{"compound": "HgAl2", "space_group": "Fm-3m", "method": "DFT (PBEsol)", "density of states within about 0.2 eV of the Fermi level [states/eV per atom]": 0.273, "mean Fermi velocity [10⁵ m/s]": 10.48}
{"compound": "La2RhSe", "space_group": "P4/mmm", "method": "DFT (r2SCAN)", "density of states within about 0.2 eV of the Fermi level [states/eV per atom]": 0.746, "mean Fermi velocity [10⁵ m/s]": 4.220}
{"compound": "Mo₂Zr₂CN₃", "space_group": "Imm2, orthorhombic", "system": "-0.5% strain applied along the [010] axis", "method": "DFT (r2SCAN)", "density of states within about 0.2 eV of the Fermi level [states/eV per atom]": 0.447, "energy relative to the unstrained cell [meV/atom]": 0.566, "uniaxial stress, positive in tension [GPa]": -2.798}
{"compound": "NiZr₂P₂", "space_group": "P6₃/mmc, hexagonal", "method": "r2SCAN+rVV10", "density of states within about 0.2 eV of the Fermi level [states/eV per atom]": 0.179}
{"compound": "RuNbK₂O₆", "space_group": "Fm3̄m, cubic", "method": "rev-vdW-DF2+SOC", "density of states within about 0.2 eV of the Fermi level [states/eV per atom]": 0.520}
{"compound": "GaCo₃Sc₂", "space_group": "P6₃/mmc, hexagonal", "system": "(101̄0) slab, 4.3 Å thick layer", "method": "DFT (PBEsol)", "density of states within about 0.2 eV of the Fermi level [states/eV per atom]": 1.270, "spin polarisation near the Fermi level [%]": -63.32, "largest spin moment on one atom [μB]": 1.258}
{"compound": "AlPd₅Ge", "space_group": "P4/mmm, tetragonal", "method": "SCAN", "density of states within about 0.2 eV of the Fermi level [states/eV per atom]": 0.319}
{"compound": "ZnCuNiMg", "space_group": "F4̄3m, cubic", "system": "at 5 GPa", "method": "DFT (PBEsol)", "density of states within about 0.2 eV of the Fermi level [states/eV per atom]": 0.398, "mean Fermi velocity [10⁵ m/s]": 8.082}